{"compound": "yttrium oxide fluoride", "space_group": "P2_1/c", "system": "carbon dopant on an oxygen site", "method": "r2SCAN with HSE06 band edges", "remark": "further charges may be stable", "trap level E_t − E_v (+4/+2) [eV]": 2.35, "trap depth E_c − E_t (+4/+2) [eV]": 4.31, "trap level E_t − E_v (+2/+1) [eV]": 2.78, "trap depth E_c − E_t (+2/+1) [eV]": 3.88, "trap level E_t − E_v (+1/0) [eV]": 3.06, "trap depth E_c − E_t (+1/0) [eV]": 3.60}
{"compound": "Eu2IrGa3", "space_group": "P6_3/mmc", "method": "r²SCAN", "axial strain ε_a (%) at a volume strain of 1%": 0.42, "percentage lattice strain Δc/c at 1% volume dilatation": 0.16}
{"compound": "CsAg2P2Se6", "space_group": "P-1", "method": "r2SCAN+rVV10", "mean Bader charge on cesium atoms [e]": 0.82, "mean Bader charge on silver atoms [e]": 0.35, "mean Bader charge on phosphorus atoms [e]": 0.45, "mean Bader charge on selenium atoms [e]": -0.40}
{"compound": "GaAl2BSb4", "space_group": "Pm", "method": "r²SCAN", "formation energy per atom [eV atom⁻¹]": 0.0}